According to r²SCAN + spin-orbit coupling, trigonal YGaI (P$\bar{3}$m1) (remark: The undoped crystal's own electrons and holes change the coefficient by 10 μV/K or more up to 10²¹ per cm³ at 300 K, up to 10²¹ at 600 K and up to 10²¹ at 900 K, and the second set's often at heavier doping and lower temperature too. Those values, of which some even have their sign reversed, hang on the overlap, and on giving electrons and holes the same relaxation time. r2SCAN can close a real gap. HSE06 gives these bands no gap) has a S$_{undoped}$(300 K) with DOS scattering of -54 μV/K, a S$_{undoped}$(600 K) with DOS scattering of -74 μV/K and a S$_{undoped}$(900 K) with DOS scattering of -83 μV/K.